Computed values

Compound; Space group; Method; Remark; Result
MnFe₂; P3̄m1, no. 164; DFT-LDA; another spin order may be lower; magnetic moment per formula unit 4.82 μB
LaZrRh; P4/nmm, no. 129; r2SCAN+D4; -; magnetic moment 0.00 μB/formula unit
CdZn₃In₄; I4/mmm, no. 139; r2SCAN+rVV10; -; total moment μ_tot 0.00 μB per formula unit
CaO₄H₄(O₂); C2/m, no. 12; DFT (r2SCAN); -; total magnetic moment 0.00 μB per formula unit
BaSrScFeO₆; F4̄3m, no. 216; AM05; not the ground state; magnetic moment per formula unit 3.0 μB
LiVSe₂; R3̄m, no. 166; DFT (PBEsol); another spin order may be lower; total magnetic moment per formula unit 2.0 μB
La₂BiOF; I4̄m2, no. 119; DFT (r2SCAN); -; net moment per formula unit 0.00 μB
BaCdPF; R3̄m, no. 166; DFT (r2SCAN); -; total magnetic moment 0.00 μB/formula unit